Ge22Se53Te25 glass | r2SCAN with HSE06's shift (remark: a learned potential made the glass) | real part of the refractive index at 1550 nm: 2.868
amorphous Ge7Se53Te40 | r2SCAN with HSE06's shift | real part of the refractive index at 1550 nm: 3.554
In14Sb10Te76 glass | r2SCAN with HSE06's shift (remark: a learned potential made the glass) | real part of the refractive index at 1550 nm: 4.562
amorphous As38Se62 | r2SCAN with HSE06's shift (remark: a learned potential made the glass) | real part of the refractive index at 1550 nm: 2.862
As40Ge18Se42 glass | r2SCAN with HSE06's shift (remark: a learned potential made the glass) | real part of the refractive index at 1550 nm: 3.094
amorphous Ge21Se50Te29 | r2SCAN with HSE06's shift (remark: a learned potential made the glass) | real part of the refractive index at 1550 nm: 2.897
Ge39Sb28Te33 glass | r2SCAN with HSE06's shift (remark: a learned potential made the glass) | real part of the refractive index at 1550 nm: 5.224
As28Sb23Se25Te24 glass | r2SCAN with HSE06's shift (remark: a learned potential made the glass) | real part of the refractive index at 1550 nm: 3.880
amorphous Sb21Ga20Se49Te10 | r2SCAN with HSE06's shift (remark: a learned potential made the glass) | real part of the refractive index at 1550 nm: 3.097
Ge32S39Te29 glass | r2SCAN with HSE06's shift (remark: a learned potential made the glass) | real part of the refractive index at 1550 nm: 2.881
Ge9Te63Se28 glass | r2SCAN with HSE06's shift (remark: a learned potential made the glass) | real part of the refractive index at 1550 nm: 4.242
Ge40S37Se23 glass | r2SCAN with HSE06's shift (remark: a learned potential made the glass) | real part of the refractive index at 1550 nm: 2.596
Sb56Te44 glass | r2SCAN with HSE06's shift (remark: a learned potential made the glass) | real part of the refractive index at 1550 nm: 5.724
As17Ge11Si10Se62 glass | r2SCAN with HSE06's shift (remark: a learned potential made the glass) | real part of the refractive index at 1550 nm: 2.420
Ge18Sb16Ga8Se58 glass | r2SCAN with HSE06's shift (remark: a learned potential made the glass) | real part of the refractive index at 1550 nm: 2.970